[r2SCAN+rVV10] SiSF2 (Pnna): density ρ = 2.22 g cm⁻³
[DFT (r2SCAN)] Ba2CuGaS4 (P21/m): formation energy from the elements = -1.58 eV atom⁻¹
[DFT (PBEsol)] V7Mo2 (#12): N(E) within ~0.2 eV of EF = 1.332 states/eV per atom
[r2SCAN+rVV10] Sr2CaAsN (#74): calculated Eg^dir = 0.69 eV
[hybrid DFT (HSE06)] Rb4OTe (#63): calculated band gap Eg = 2.18 eV
[DFT (r2SCAN)] Cs2Ni3S4 (#69), at 300 K: frequency at 50% cumulative lattice thermal conductivity = 70 cm⁻¹, frequency at 90% cumulative lattice thermal conductivity = 175 cm⁻¹
[r2SCAN+U] Na2MnP2O7 (P-1): principal component of the electric field gradient at the manganese site = -1.63 ×10²¹ V/m², Mn quadrupolar asymmetry parameter ηQ = 0.94, Mn NQCC (absolute value) = 13.0 MHz, max. NQR freq. (Mn) = 3.48 MHz
[r2SCAN+rVV10] a-Hf26Sc11.7O48N14.3 (remark: a learned potential made the glass; this method failed its lab check; its conductivities tend to be low): thermal conductivity (Allen-Feldman, 300 K) = 0.836 W/(m K), coefficient of thermal diffusivity at room temperature = 0.333 mm²/s
[DFT (r2SCAN)] MgZrCu (#107): principal component of the electric field gradient at the magnesium site = -0.82 ×10²¹ V/m², Mg quadrupolar asymmetry parameter ηQ = 0.00, Mg NQCC (absolute value) = 3.93 MHz, max. NQR freq. (Mg) = 1.18 MHz, principal component of the electric field gradient at the zirconium site = 0.59 ×10²¹ V/m², Zr quadrupolar asymmetry parameter ηQ = 0.00
[DFT (r2SCAN)] Na2Sb4O7 (#15), at 300 K: a-axis lattice thermal conductivity of a single 100 nm grain = 0.87 W/(m K), κL ∥ b (within one 100 nm grain) = 1.1 W/(m K), lattice thermal conductivity along the c axis within a single 100 nm grain = 1.6 W/(m K)
[hybrid DFT (HSE06)] Sc2(CN2)3 (#167): calculated band gap Eg = 4.67 eV
[r2SCAN+rVV10 with HSE06 band edges] Cu2HgSiTe2Se2 (C2), Mg on Cu's site, in the growth that favours it most: defect formation enthalpy with the Fermi energy at midgap = 0.90 eV